DFT results

NbFe4Al5 (space group #38) was studied in DFT (PBEsol), where its volume of the conventional unit cell equals 251.8 Å³ and its number of formula units Z equals 2.
AgHg2AlS4 (space group #121) was studied in PET-MAD-S 1.6 (machine-learned potential), where its volume of the conventional unit cell (Z = 2) equals 377.7 Å³.
Within r2SCAN meta-GGA, ZnCrWO7 (space group #4) is found to have a volume of the conventional unit cell (20 atoms) of 327.0 Å³.
Within PET-MAD-S 1.6 (machine-learned potential), Zr2InB2 (space group #65) (remark: doubtful: it relaxed to a cell whose proportions differ from the given one's by over 8%) is found to have a volume of the conventional unit cell of 156.3 Å³ and a number of atoms in the cell of 10.